Calculated properties

1. Hf6BiCeSi8O32 (I-4, tetragonal): DFT-r2SCAN unit cell volume 1074 Å³, number of formula units Z 2, volume per atom 11.19 Å³
2. B2 YRh (Pm-3m): DFT-r2SCAN unit cell volume (2 atoms) 39.88 Å³
3. sodium zinc fluoride (R3, rhombohedral): DFT-r2SCAN unit cell volume (hexagonal axes) 712.2 Å³, number of atoms in the cell 60
4. RuOs3Si4 (Im-3m): DFT-PBEsol unit cell volume 201.7 Å³, number of formula units Z 2